crystal; symmetry; observed; method; result
triclinic CsHg₂VCl₈; P1̄; -; r2SCAN+rVV10; "Neel temperature 3.7 K; mean field temperature 21 K; Curie Weiss temperature -20 K; magnon bandwidth 5.7 meV; fastest magnon speed 5.1 km/s"
orthorhombic CaNiVO(PO₄)₂; Pnma; -; r2SCAN+U; "Neel temperature 22 K; mean field temperature 84 K; Curie Weiss temperature 64 K"
orthorhombic ZnMnGeO₄; Pnma; -; r2SCAN+U; "Neel temperature 36 K; mean field temperature 53 K; Curie Weiss temperature -60 K; magnon bandwidth 5.8 meV; fastest magnon speed 2.4 km/s; slowest magnon speed 1.8 km/s"
CoSnO3; R3c; -; r2SCAN+U; "Neel temperature 45 K; mean field temperature 62 K; Curie Weiss temperature -67 K; magnon bandwidth 11 meV; fastest magnon speed 3.8 km/s"
tetragonal V₂Co₂Pd; P4/mbm; -; DFT-r2SCAN; "Neel temperature 94 K; mean field temperature 160 K; slowest magnon speed 6.3 km/s"
triclinic CoVO₃; P1̄; Néel temperature = 142 K (triclinic distorted ilmenite), Curie-Weiss temperature = -22 K (triclinic distorted ilmenite, dc susceptibility); r2SCAN+U; "Neel temperature 110 K; mean field temperature 183 K; Curie Weiss temperature -0.84 K; magnon bandwidth 107 meV; fastest magnon speed 8.3 km/s; slowest magnon speed 4.1 km/s"
SrCrF5; P212121; SrCrF5 (phase not stated): Curie-Weiss temperature = -18 K (magnetic susceptibility); r2SCAN+U; "Neel temperature 1.4 K; mean field temperature 2.9 K; Curie Weiss temperature -2.1 K; magnon bandwidth 0.57 meV; fastest magnon speed 0.18 km/s; slowest magnon speed 0.08 km/s"
Ni3Pa2O8; C2/m; -; r2SCAN+U; "Neel temperature 12 K; mean field temperature 29 K; Curie Weiss temperature 17 K"